Compound & Symmetry & System & Theory & Remark & Result & measured \\
\hline
SbCl5 & P63/mmc & at 1.5 GPa & PBEsol+D3(BJ) & - & calculated smallest direct gap 1.379 eV & - \\
Cu4 Fe1 Ge2 S7 & C2 & - & HSE06 & - & calculated band gap 1.9 eV & - \\
Au4 Mg4 Sr3 & Immm & - & r2SCAN & - & colour CIELAB (L*) 86; colour CIELAB (a*) 2; colour CIELAB (b*) 8; colour CIELAB (C*) 8 & - \\
wurtzite CdSe & P63mc & - & HSE06+D3 & - & calculated band gap 1.6 eV & band gap = 1.7 eV (300 K) \\
Zn(0001) on HfO2(101) (tetragonal zirconia structure) & - & - & r2SCAN+rVV10 & - & spacing 2.39 Å & - \\
C5 Co2 Cu1 Ti5 & P4/mmm & - & r2SCAN & - & largest atomic moment 1.75 μB; magnetisation 0.00 T; size of the spin polarisation at Fermi level 0.00 %; lead of parallel spins over the best other order -12 meV per magnetic atom & - \\
N1 Ta1 & P-62m & conduction-band electrons & HSE06 + SOC & - & Seebeck coefficient at 300 K (doping 1e+18 per cm³) -1 μV/K; Seebeck coefficient at 300 K (doping 1e+19 per cm³) -1 μV/K; Seebeck coefficient at 300 K (doping 1e+20 per cm³) -1 μV/K; Seebeck coefficient at 300 K (doping 1e+21 per cm³) -1 μV/K & - \\
ordered CdS₀.₅Se₀.₅ & I2₁2₁2₁ & neutral Se monovacancy (site 1 of 2), 32-atom cell, from the pure elements & PET-MAD-S 1.6+D3(BJ) (machine-learned potential) & - & formation energy 3.1 eV & - \\
C₁₆H₁₆ClNO₂S & P-1 & - & r2SCAN+rVV10 & - & formation energy -0.1 eV per atom & - \\
Cr₂GeC MAX phase & P6₃/mmc & - & PBE+D3 & - & spin moment of Cr 0.65 μB & - \\
double perovskite Sr2AlTaO6 & Fm-3m & - & vdW-DF-C09 & - & volume 12 Å³ per atom & - \\
As2 Cr1 Hf1 & P-3m1 & - & r2SCAN & - & shear modulus 71.2 GPa; Young's modulus 174 GPa; Poisson ratio 0.23; density 8.54 g/cm³; hydrostatic bulk modulus 106 GPa; universal anisotropy index 0.47 & - \\
Ni2 O5 Zn1 & C2/m & - & r2SCAN+U & metallic, and in good metals electrons carry most of the heat & bulk over shear modulus 1.96; longitudinal sound speed 4.30 km/s; transverse sound speed 2.37 km/s; mean sound speed 2.64 km/s; Debye temperature 334 K; minimum lattice thermal conductivity 0.91 W/(m K) & - \\
Cl6 Ir1 Mn1 & C2 & - & r2SCAN+U+rVV10 & - & nearest neighbours (Ir–Cl) 2.32 Å; nearest neighbours (Mn–Cl) 2.48 Å & - \\
Tl6BrCl5 & C2/m & - & r2SCAN+rVV10 & - & distance to the next valence band 0.55 eV & - \\
Ag5 Br6 Li1 & P3m1 & - & r2SCAN+rVV10 & - & mean Bader charge (Li) 0.91 e; mean Bader charge (Ag) 0.44 e; mean Bader charge (Br) -0.52 e & - \\
YSi & P21/m & - & rev-vdW-DF2 & - & calculated band gap 0.0 eV & YSi (Cmcm): band gap = 0 eV (metallic, no gap) \\
H2 K1 O2 P1 & C2/c & - & r2SCAN+rVV10 & - & shear modulus 10 GPa; Young's modulus 26 GPa & - \\
F1 In1 O3 Te1 & Pnma & - & DD-r2SCANH with spin-orbit coupling & - & calculated band gap 5.8 eV & - \\
Ho1 Rh2 Si2 & I4/mmm & - & r2SCAN & - & interband ε2 (0.5 eV) 43; interband ε2 (0.75 eV) 37; interband ε2 (1 eV) 36; interband ε2 (1.25 eV) 25; interband ε2 (1.5 eV) 21; interband ε2 (2 eV) 17 & - \\
Ga4 In2 Ni2 Pt1 & P-3m1 & - & r2SCAN & - & volume 17 Å³ per atom & - \\
ordered GaSb₀.₇₅As₀.₂₅ & I-42m & As monovacancy, in the growth that favours it most & r2SCAN+rVV10 with HSE06 band edges & - & formation energy with Fermi level at valence band top (charge +1) 2.18 eV; formation energy with Fermi level at valence band top (charge 0) 2.71 eV; formation energy with Fermi level at valence band top (charge -1) 2.75 eV; formation energy with Fermi level at valence band top (charge -2) 3.75 eV; formation energy with Fermi level at valence band top (charge -3) 4.42 eV & - \\
Na2V(SO4)F3 & P-1 & - & r2SCAN+U & - & magnetic moment 0.0 μB per atom & - \\
B3 BeTe(111)B/orthorhombic BaCu₂S₂(101) heterojunction & - & - & r2SCAN+rVV10 with HSE06 band edges & - & valence offset (film less substrate) -0.00308 eV; conduction offset (film less substrate) 0.349 eV & - \\